Within WC, alpha-TeO₂ is found to have a median of the optical transition energies of 5.717 eV.
copper gallium aluminum telluride (CuGa₄AlTe₈) (space group P-42m) (-3% uniaxial strain along [001]) was studied in Hartree-Fock, where its median of the optical transition energies equals 10.17 eV.
HF (space group Fm-3m) (at 1.5 GPa) was studied in r2SCAN+rVV10, where its median of the optical transition energies equals 8.356 eV.
cesium magnesium bismuth chloride (CsMgBiCl₆) (space group P312) (at 3 GPa) was studied in N12, where its median of the optical transition energies equals 8.739 eV.
calcium cadmium oxide (Ca₃CdO₄) (space group Pmmm) was studied in mBJ, where its median of the optical transition energies equals 9.634 eV.
Within hybrid DFT (HSE06), potassium tantalum niobium oxide (K₂TaNbO₆) (space group R3m) (2 + 2 superlattice) is found to have a median of the optical transition energies of 9.125 eV.
Bi₂TeO₆ (space group Aea2) was studied in TASK, where its median of the optical transition energies equals 8.457 eV.
Cd₃Zn₃Se₅Te (space group P3m1) was studied in DFT (r2SCAN), where its median of the optical transition energies equals 5.284 eV.
silver gold bromide (AgAuBr₄) (space group C2/m) was studied in r2SCAN+D3(BJ), where its median of the optical transition energies equals 1.121 eV.
cesium scandium fluoride (Cs₃ScF₆) (space group Fm-3m) was studied in hybrid DFT (HSE06) (remark: doubtful: two programs disagree under PBEsol), where its median of the optical transition energies equals 15.00 eV.
Within HSE06+BSE, TeSe3O8 (space group Pm) is found to have a median of the optical transition energies of 6.374 eV.
Within LAK, orthorhombic AgCNS is found to have a median of the optical transition energies of 6.899 eV.
sodium aluminum tungsten oxide (NaAlW₂O₈) (space group P-3m1) (on the lattice of InAlW2O8) was studied in DFT-PBEsol, where its median of the optical transition energies equals 7.925 eV.